compound	space group	method	remark	polycrystalline shear modulus in the Voigt-Reuss-Hill approximation [GPa]	Hill-averaged Young's modulus [GPa]	elastic stiffness constant C11 [GPa]	elastic stiffness constant C12 [GPa]	elastic stiffness constant C13 [GPa]	elastic stiffness constant C33 [GPa]
CuAl2Si	P63/mmc	SevenNet-l3i5 (machine-learned potential)	doubtful: it relaxed to a cell whose proportions differ from the given one's by over 8%	7.49	21.66	136.5	124.0	68.43	48.83
Ca2Mg3Au	R-3m	GGA-PBEsol	-	20.46	52.70	67.28	27.19	26.52	78.23